First-principles data

formula & symmetry & functional & remark & unit cell volume (12 atoms) [Å³] \\
\hline
Fe$_{8}$MnPt$_{3}$ & P2/m & PET-OMat-S (machine-learned potential) & not the ground state & 156.4 \\